Simulation summary

When Zn2GeTe4 (space group I-42m, #121) is calculated with HSE06 + SOC, the thermopower of the undoped material at 600 K assuming DOS-proportional scattering is -308 uV/K and the thermopower of the undoped material at 900 K assuming DOS-proportional scattering is -174 uV/K. We ran rev-vdW-DF2 on GaSb3S3Te3 (space group Pm, #6) (uniaxially strained by -1% along [010]) and found that its reflectance R at λ = 589 nm is 59.44 %, its real part of the complex refractive index at 589 nm is 4.454, its extinction coefficient k at 589 nm is 3.765, its real part of the complex refractive index at 193 nm is 1.322 and its extinction coefficient k at 193 nm is 1.689.